Calculated properties

vacancy-ordered double perovskite Rb2PtBr6 [Fm-3m]; r²SCAN+rVV10; mean Bader charge (Rb): 0.86 e; mean Bader charge (Pt): 0.66 e; mean Bader charge (Br): -0.40 e
Ca2MgPd4As3 [P-4m2]; r2SCAN meta-GGA; mean Bader charge (Ca): 1.44 e; mean Bader charge (Mg): 1.57 e; mean Bader charge (Pd): -0.67 e; mean Bader charge (As): -0.58 e
CaFe(SO4)2 [C2/m]; r²SCAN+U; mean Bader charge (Ca): 1.71 e; mean Bader charge (Fe): 1.62 e; mean Bader charge (S): 4.12 e; mean Bader charge (O): -1.44 e
MnNiRuSi [F-43m]; r2SCAN meta-GGA; mean Bader charge (Mn): 0.77 e; mean Bader charge (Ni): -0.20 e; mean Bader charge (Ru): -0.89 e; mean Bader charge (Si): 0.33 e
Ti4NiBi2 [I4/mcm]; r2SCAN meta-GGA; mean Bader charge (Ti): 1.05 e; mean Bader charge (Ni): -1.70 e; mean Bader charge (Bi): -1.25 e
CsLiUS3 [Cmcm]; r²SCAN+rVV10; mean Bader charge (Cs): 0.82 e; mean Bader charge (Li): 0.87 e; mean Bader charge (U): 2.12 e; mean Bader charge (S): -1.27 e
As2Te3O11 [P-1]; r²SCAN+rVV10; mean Bader charge (As): 2.85 e; mean Bader charge (Te): 2.53 e; mean Bader charge (O): -1.21 e
Hf2Al [I4/mcm]; r2SCAN meta-GGA; mean Bader charge (Hf): 0.66 e; mean Bader charge (Al): -1.32 e
Ba2OSe [Cmc21]; r²SCAN+rVV10; mean Bader charge (Ba): 1.44 e; mean Bader charge (O): -1.47 e; mean Bader charge (Se): -1.41 e
Ba2Au4GaSi3 [P-4m2]; r2SCAN meta-GGA; mean Bader charge (Ba): 1.29 e; mean Bader charge (Au): -0.94 e; mean Bader charge (Ga): 0.40 e; mean Bader charge (Si): 0.26 e
Mg6Pd5Bi [Immm]; r2SCAN meta-GGA; mean Bader charge (Mg): 1.58 e; mean Bader charge (Pd): -1.66 e; mean Bader charge (Bi): -1.15 e
K2WCl6 [C2/m]; r²SCAN+U+rVV10; mean Bader charge (K): 0.88 e; mean Bader charge (W): 2.13 e; mean Bader charge (Cl): -0.65 e
MnNi5 [P-62m]; r2SCAN meta-GGA; mean Bader charge (Mn): 0.68 e; mean Bader charge (Ni): -0.14 e
Fe2CrCl8 [Cm]; r²SCAN+U+rVV10; mean Bader charge (Fe): 1.46 e; mean Bader charge (Cr): 1.64 e; mean Bader charge (Cl): -0.57 e
Ho3Ga2 [I4/mcm]; r2SCAN meta-GGA; mean Bader charge (Ho): 1.32 e; mean Bader charge (Ga): -1.98 e
SrCa2Cu [P4/mmm]; r2SCAN meta-GGA; mean Bader charge (Cu): -1.89 e
TlSrVS4 [P21/m]; r²SCAN+rVV10; mean Bader charge (Tl): 0.70 e; mean Bader charge (Sr): 1.55 e; mean Bader charge (V): 1.59 e; mean Bader charge (S): -0.96 e
Cs2Zn3GeP4 [C222]; r²SCAN+rVV10; mean Bader charge (Cs): 0.77 e; mean Bader charge (Zn): 0.64 e; mean Bader charge (Ge): 0.70 e; mean Bader charge (P): -1.04 e
Hf3Ga2Al2 [Immm]; r2SCAN meta-GGA; mean Bader charge (Hf): 1.02 e; mean Bader charge (Ga): -1.47 e; mean Bader charge (Al): -0.07 e
ScPdSi [Pnma]; r2SCAN meta-GGA; mean Bader charge (Sc): 1.62 e; mean Bader charge (Pd): -1.19 e; mean Bader charge (Si): -0.43 e
MgCu2Zn6 [Immm]; r2SCAN meta-GGA; mean Bader charge (Mg): 1.56 e; mean Bader charge (Cu): -0.10 e; mean Bader charge (Zn): -0.23 e
La2Te3 [I-42d]; r²SCAN+rVV10; mean Bader charge (La): 1.70 e; mean Bader charge (Te): -1.14 e
SrIrPdSn2 [P4/nmm]; r2SCAN meta-GGA; mean Bader charge (Sr): 1.44 e; mean Bader charge (Ir): -1.46 e; mean Bader charge (Pd): -0.77 e; mean Bader charge (Sn): 0.39 e
Sc6Rh2Sn [Immm]; r2SCAN meta-GGA; mean Bader charge (Sc): 1.22 e; mean Bader charge (Rh): -2.54 e; mean Bader charge (Sn): -2.25 e